Simulation summary

At the r²SCAN level, monoclinic PdAuO2 (C2/m, No. 12) (wavelength: 633, thickness: 10) (remark: only rough, in a semimetal) shows a ratio of the two largest principal plasma energies (smaller/larger) of 0.74.
According to vdW-DF, a Cl-for-B substitution in tetragonal BaIr2B2 (I4/mmm, No. 139) (substitution level 1/10) has a density of states within about 0.4 eV of the Fermi energy of 0.297 states/eV per atom.
According to r²SCAN, orthorhombic BaYPd2In4 (Amm2, No. 38) has an electronic density of states at the Fermi level N(EF) of 0.43 per eV per atom.
At the r2SCAN with HSE06 band edges level, C on O's site in 2H-BaNiO3 (P63/mmc) shows a number of unpaired electrons (q = +1) of 1.
According to r²SCAN, K3In2Br5 (I4/mmm) has a mh* (harmonic average over directions) of 0.447 m_e.
According to r2SCAN+rVV10, CoS6F2 (P-1) has an elastic constant C24 of -8.2 GPa, an elastic constant C25 of -4.3 GPa, an elastic constant C26 of 2.8 GPa, an elastic constant C34 of -13.6 GPa, an elastic constant C35 of 1.2 GPa and an elastic constant C36 of 0.0 GPa.
At the r²SCAN level, monoclinic K5PuO6 (C2/m, No. 12) shows a Js of 0.055 T.
At the GAM level, Ge2Zn2S3Te (Cm) (remark: doubtful: it includes the strain energy of another functional's geometry) shows an enthalpy of formation of -0.11 eV/atom.
At the r²SCAN level, tetragonal Ca5Zn4Al (P4/mmm, No. 123) shows an electric field gradient Vzz at Al of -0.88 ×10²¹ V/m², an Al quadrupolar asymmetry parameter ηQ of 0.00, an Al NQCC (absolute value) of 3.13 MHz and a frequency of the uppermost Al NQR line of 0.940 MHz.
At the r2SCAN+U level, Mn2TiO6 (P21) shows an enthalpy of formation of -2.31 eV/atom.
According to r2SCAN+rVV10, MoO2Cl2 (Pmm2) has an electric field gradient Vzz at Mo of -14.1 ×10²¹ V/m², a Mo quadrupolar asymmetry parameter ηQ of 0.14, a Mo NQCC (absolute value) of 7.50 MHz, a frequency of the uppermost Mo NQR line of 2.24 MHz, an electric field gradient Vzz at Cl of 11.9 ×10²¹ V/m² and a Cl quadrupolar asymmetry parameter ηQ of 0.28.
At the r²SCAN level, orthorhombic Y4NiAu3 (Pmm2, No. 25) shows a magnetization M of 0.00 Bohr magnetons per atom.
According to r²SCAN, tetragonal LaGd(PO4)2 (I-4m2, No. 119) has a Gd NQCC (absolute value) of 341 MHz and a frequency of the uppermost Gd NQR line of 171 MHz.
According to r²SCAN, orthorhombic Ru2Si (Pnma, No. 62) has a wavenumber shift per unit pressure of the highest-lying mode of 2.5 cm-1/GPa, a γi of the highest-frequency mode of 1.81, a lowest mode gamma of vibrations at 50 cm-1 or higher of 0.8 and a bulk modulus (K) of 277 GPa.
At the HSE06 + SOC level, valence-band holes in orthorhombic SnS (Cmc2_1, No. 36) shows a thermoelectric power at 900 K and a carrier density of 1e+18 cm⁻³ of 619 uV/K, a thermoelectric power at 900 K and a carrier density of 1e+19 cm⁻³ of 422 uV/K, a thermoelectric power at 900 K and a carrier density of 1e+20 cm⁻³ of 242 uV/K and a thermoelectric power at 900 K and a carrier density of 1e+21 cm⁻³ of 120 uV/K.
According to HSE06, diffusion of interstitial C in monoclinic HfO2 (4+ charge state) (remark: this method missed its lab check) has an E_mig for diffusion along [0 0 1] of 0.74 eV.
At the r2SCAN+U level, monoclinic SrPuO2Br (P2_1/m, No. 11) shows an average Bader volume of Sr of 18.8 Å^3, an average Bader volume of Pu of 21.9 Å^3, an average Bader volume of O of 16.0 Å^3 and an average Bader volume of Br of 42.5 Å^3.
At the r2SCAN+rVV10 level, C2/c Li3TaO4(001)/R-3m LiRhO2(10-14) shows a work of separation per unit area of 2.50 J/m², a shortest distance across the interface of 2.02 angstrom and a dipole potential step across the interface of 0.357 eV.
At the r2SCAN+U+rVV10 level, CuIBr (P21/c) shows a total DOS at the Fermi energy calculated with SOC of 0.67 per eV per atom.
At the r2SCAN+rVV10 level, the (010) surface of (H3O)2ZrF6 (C2/c) (ending in 2 H over 2 F, from the bulk band edges) shows an E_vac − E_CBM of 2.16 eV.
At the r²SCAN level, a complex of an In-for-Ga substitution and a F-for-N substitution in wurtzite GaN (P6_3mc, No. 186) shows a metastable (2+/+) thermodynamic transition level above the valence band edge of 1.93 eV and a metastable (+/0) thermodynamic transition level above the valence band edge of 1.61 eV.
At the HSE06 level, tetragonal BaZnF4 (I4_1/a, No. 88) shows a calculated direct gap Eg^dir of 7.54 eV and a calculated Eg (with SOC) of 7.54 eV.
According to r²SCAN, tetragonal ScRu2Ga (P4/mmm, No. 123) has a volume-normalized absorption cross section of a small nanosphere in water (400–700 nm) of 15 μm²/μm³ and a volume-normalized absorption cross section of a small nanosphere in water (700–1350 nm) of 7.7 μm²/μm³.
According to r2SCAN+U, monoclinic CuTi2O2(PO4)2 (P2_1/c, No. 14) has an antiferromagnetic ordering temperature of 0.59 K, a molecular-field ordering temperature of 1.3 K, a ΘCW of -0.97 K, a magnon bandwidth of 0.76 meV and a spin-wave velocity vsw (maximum) of 0.37 km/s.